Sc2Zn5Al in Amm2 was studied in r2SCAN, where its total e–ph coupling constant equals 0.40, its share of the total EPC constant due to the three lowest-frequency phonon branches equals 28 %, its superconducting critical temperature T_c equals 0.26 K, its superconducting critical temperature T_c (anisotropic calculation) equals 0.32 K, its McMillan T_c equals 0.32 K and its Tc (Allen-Dynes) equals 0.33 K.
Within r2SCAN, ZrMoSi in Pnma is found to have a total e–ph coupling constant of 0.36, a share of the total EPC constant due to the three lowest-frequency phonon branches of 12 %, a superconducting critical temperature T_c of 0.17 K, a superconducting critical temperature T_c (anisotropic calculation) of 0.19 K, a McMillan T_c of 0.19 K and a Tc (Allen-Dynes) of 0.19 K.
Within r2SCAN, Pd6ScO8 in Fm-3m is found to have a total e–ph coupling constant of 0.13, a share of the total EPC constant due to the three lowest-frequency phonon branches of 50 %, a superconducting critical temperature T_c of 0.00 K, a superconducting critical temperature T_c (anisotropic calculation) of 0.00 K, an electronic heat capacity coefficient renormalised by electron-phonon coupling of 23 mJ/(K² mol of formula units) and an electronic density of states N(E_F) for both spin directions of 0.56 per eV per atom.
Within r2SCAN, C15 CaPd2 in Fd-3m is found to have a total e–ph coupling constant of 0.23, a share of the total EPC constant due to the three lowest-frequency phonon branches of 41 %, a superconducting critical temperature T_c of 0.00 K, a superconducting critical temperature T_c (anisotropic calculation) of 0.00 K, an electronic heat capacity coefficient renormalised by electron-phonon coupling of 5.4 mJ/(K² mol of formula units) and an electronic density of states N(E_F) for both spin directions of 0.63 per eV per atom.